According to revPBE, fcc tin (remark: doubtful: it includes the strain energy of another functional's geometry) has an energy relative to the β-Sn phase of 19.20 meV per atom.